DFT results

Zn2SnTeSe3 (space group Cm); DFT-HSE06; unit-cell volume (14 atoms) 386.2 Å³
SrLa2AlN (space group P4/mmm); r2SCAN+rVV10; volume of the conventional unit cell (Z = 1) 134.2 Å³; volume per atom 26.85 Å³
MgCd2Zn2O5 (magnesium cadmium zinc oxide) (space group No. 160); SevenNet-l3i5 (machine-learned potential); unit-cell volume (hexagonal axes) 424.2 Å³; number of atoms in the cell 30
InBr2I (space group P63/mmc); AM05; volume of the unit cell 391.1 Å³; number of formula units Z 2